With SevenNet-0+D3(BJ) (machine-learned potential), we obtain for NbZr2LuO8 (space group I-4) an elastic constant C11 of 311.6 GPa, an elastic constant C12 of 103.0 GPa, an elastic constant C13 of 84.98 GPa, an elastic constant C33 of 282.3 GPa and an elastic constant C44 of 29.43 GPa. With HSE06, we obtain for PdNa2Se2 (space group Immm) a calculated smallest direct gap of 1.84 eV and a calculated energy gap including spin-orbit interaction of 1.06 eV. With r2SCAN+rVV10, we obtain for TiP2Se6 (space group R3) an effective mass of electrons of 2.90 m0. With r2SCAN, we obtain for Al2Pt2VTa (space group P-4m2) a V/N of 17.6 Å3/atom. With r2SCAN+rVV10, we obtain for Bi4Ag3CaBa2 (space group P-4m2) an average volume of barium atoms by Bader partitioning of 30.1 Å3, an average volume of calcium atoms by Bader partitioning of 15.5 Å3, an average volume of silver atoms by Bader partitioning of 25.8 Å3 and an average volume of bismuth atoms by Bader partitioning of 38.3 Å3. With HSE06 + spin-orbit coupling, we obtain for electrons in BaAg2SiTe2Se2 (space group C2) a thermopower at 300 K for a doping level of 1e+18 cm⁻³ of -380 μV/K, a thermopower at 300 K for a doping level of 1e+19 cm⁻³ of -191 μV/K and a thermopower at 300 K for a doping level of 1e+20 cm⁻³ of -58 μV/K. Calculations on a neutral silver vacancy in Sn2Ag2Ca3P4 (space group P-3m1) (in the silver-rich limit) with r2SCAN+rVV10 yield a defect formation enthalpy ΔHf of -0.09 eV. With MACE-MPA-0 (machine-learned potential), we obtain for AlCuPtY3Mg3 (space group P-6) an E_form of -0.52 eV per atom. With r2SCAN, we obtain for BiNi2Y5 (space group I4/mcm) an interband contribution to ε2 at 0.5 eV of 71, an interband contribution to ε2 at 0.75 eV of 44, an interband contribution to ε2 at 1 eV of 31, an interband contribution to ε2 at 1.25 eV of 26, an interband contribution to ε2 at 1.5 eV of 19 and an interband contribution to ε2 at 2 eV of 15. Calculations on n-type carriers in Au7P10I (space group P-31m) with r2SCAN + spin-orbit coupling (remark: The undoped crystal's own electrons and holes change the coefficient by 10 μV/K or more up to 10¹⁸ per cm³ at 600 K and up to 10¹⁹ at 900 K, and the second set's often at heavier doping and lower temperature too. Those values hang on the gap, and on giving electrons and holes the same relaxation time. r2SCAN usually makes a gap too narrow. HSE06 gives these bands a gap of 0.83 eV) yield a thermopower at 300 K for a doping level of 1e+18 cm⁻³ of -397 μV/K, a thermopower at 300 K for a doping level of 1e+19 cm⁻³ of -204 μV/K and a thermopower at 300 K for a doping level of 1e+20 cm⁻³ of -56 μV/K. Calculations on LaBaON (space group Pmc21) with r2SCAN yield a formation energy relative to the convex hull of 101 meV per atom, a cohesive energy (E_coh) of 5.44 eV per atom and a volumetric mass density of 5.25 g/cc. Calculations on BaCuAl (space group P213) with r2SCAN (remark: metallic, and in good metals electrons carry most of the heat) yield a Pugh ratio (K/G) of 2.18, a compressional wave velocity of 3.80 km s⁻¹, a shear sound velocity of 2.03 km s⁻¹, a Debye sound velocity vD of 2.26 km s⁻¹, a characteristic Debye temperature Θ of 226 K and a κph,min of 0.49 W/mK. With r2SCAN+rVV10, we obtain for InLiCl2 (space group Ima2) an average QTAIM charge of Li of 0.90 e, an average QTAIM charge of In of 0.74 e and an average QTAIM charge of Cl of -0.82 e. With r2SCAN+U, we obtain for MgCoO5P (space group P-1) a Curie point of 168 K, a MFA critical temperature Tc of 846 K, a Curie-Weiss temperature θCW of -887 K and a bandwidth of spin-wave excitations of 108 meV. Calculations on SrAl2S4 (space group I422) with r2SCAN yield a stiffness coefficient c11 of 59.8 GPa, a stiffness coefficient c12 of 23.8 GPa, a stiffness coefficient c13 of 19.7 GPa, a stiffness coefficient c33 of 130 GPa, a stiffness coefficient c44 of 26.0 GPa and a stiffness coefficient c66 of 19.5 GPa. Calculations on SnLiCsAs2 (space group C2/m) with r2SCAN+rVV10 yield a formation energy relative to the convex hull of 39 meV per atom, a cohesive energy (E_coh) of 2.96 eV per atom, a volumetric mass density of 4.45 g/cc and a formation enthalpy with spin-orbit coupling of -0.563 eV per atom. With r2SCAN, we obtain for Al5P3Se3 (space group Pmm2) an effective mass of electrons of 0.41 m0. Calculations on LiSbO3 (space group Pnna) with r2SCAN+rVV10 yield a vertical energy gap from the conduction band edge to the next band up of 2.16 eV, a smallest separation ΔE_min to the next band for near-edge hole states of 0.14 eV, a minimum eigenvalue of the hole effective-mass tensor of 1.19 m0, a highest hole effective mass in any crystal direction of 8.54 m0, a depth of the highest opposite-spin valence state below the valence band maximum of 0.00 eV and a separation ΔE between the top valence band and the next lower band at the hole band edge of 0.32 eV. With r2SCAN, we obtain for MnBaN3 (space group Cmcm) an electric field gradient Vzz at Ba of 2.56 ×10²¹ V/m², a (Vxx − Vyy)/Vzz at the Ba site of 0.72, a magnitude of CQ(Ba) of 14.6 MHz, a position of the highest-frequency peak in the barium NQR spectrum of 7.92 MHz, an electric field gradient Vzz at Mn of 3.35 ×10²¹ V/m² and a (Vxx − Vyy)/Vzz at the Mn site of 0.00. Calculations on Mn migration by the interstitial mechanism in Al2O3 (corundum, charge +3, unpaired electrons: 2) with HSE06 (remark: If the spin changes on the way, to 4 unpaired electrons, the barrier in r2SCAN could be as low as 2.45 eV; In HSE06 the form with 4 unpaired electrons is 0.11 eV lower, and its own barrier is 2.27 eV; this method missed its lab check) yield a barrier to long-range migration in 3D of 3.63 eV. With r2SCAN, we obtain for MgLaB5O10 (space group P21/c) a stiffness coefficient c44 of 99.1 GPa, a stiffness coefficient c55 of 84.6 GPa, a stiffness coefficient c66 of 99.2 GPa, a stiffness coefficient c15 of 41.7 GPa, a stiffness coefficient c25 of 5.6 GPa and a stiffness coefficient c35 of 3.7 GPa. Calculations on Gd2CF2 (space group P-3m1) with r2SCAN yield a number of 5d electrons per gadolinium atom in filled states of 1.5, a Gd 5d-band center vs. VBM (occupied states) of -2.83 eV, a number of 4f electrons per gadolinium atom in filled states of 7.1, a Gd 4f-band center vs. VBM (occupied states) of -3.98 eV, a number of 2p electrons per carbon atom in filled states of 3.4 and a C 2p-band center vs. VBM (occupied states) of -0.55 eV. Calculations on delta-Al3Pd2 (space group P-3m1) with AM05 yield an electronic DOS in a window of about ±0.2 eV centered on the Fermi energy of 0.234 states/eV per atom. Calculations on MnMgF5 (space group P-1) with r2SCAN+U yield a shortest Mn–F bond length of 1.83 Å and a shortest Mg–F bond length of 1.94 Å. With r2SCAN+rVV10, we obtain for RhNiAgCl6 (space group P-31m) an E_form of -0.87 eV per atom. Calculations on Bi4PtPd (space group P21/c) with r2SCAN+rVV10 yield a V/N of 25.5 Å3/atom. Calculations on Cu2CoCl5 (space group Cm) with r2SCAN+U+rVV10 yield a number of 3d electrons per copper atom in filled states of 9.6, a copper 3d band centre (filled states only, Fermi level at zero) of -1.77 eV, a number of 3d electrons per cobalt atom in filled states of 7.2, a cobalt 3d band centre (filled states only, Fermi level at zero) of -4.12 eV, a number of 3p electrons per chlorine atom in filled states of 5.6 and a chlorine 3p band centre (filled states only, Fermi level at zero) of -3.61 eV. Calculations on Li5NBr2 (space group Immm) with HSE06 yield a calculated smallest direct gap of 3.49 eV and a calculated energy gap including spin-orbit interaction of 3.33 eV. With strained cells' levels (r2SCAN, without spin-orbit coupling), we obtain for Ag2ZnGeTe4 (space group I-4) a hole deformation potential Ξh of 3.0 eV. Calculations on Rh2ScYbTe2 (space group P-4m2) (+0.5% isotropic strain within the (001) plane) with PET-OMat-S (machine-learned potential) yield a strain energy of 0.628 meV per atom and an average of the two in-plane principal stresses (tension taken as positive) of 0.902 GPa. With r2SCAN+rVV10 shifted to the HSE06 gap, we obtain for ZnCeRbS3 (space group Cmcm) a direct absorption edge (α = 1 μm⁻¹) of 3.34 eV, a calculated E_onset − Eg of 0.04 eV, a direct absorption edge (α = 10 μm⁻¹) of 5.54 eV, an absorption coefficient at 589 nm from direct transitions of 0.00 per μm and an ideal PCE at 0.5 μm absorber thickness (direct transitions only) of 1.4 %. Calculations on Sc4CTe2Se (space group P2/m) with r2SCAN yield a V/N of 20.7 Å3/atom.